First-principles data

Fe3CoPd4Mn4Ni4 (P2/m, #10) | DFT-PBEsol (remark: doubtful) | mean separation ⟨d⟩ between cobalt and its 12 closest neighbors 2.517 Å | mean separation ⟨d⟩ between iron and its 12 closest neighbors 2.520 Å